Computed values

[HSE06 hybrid DFT] americium molybdenum oxide (Am6MoO12) (space group No. 148): calculated band gap = 1.1 eV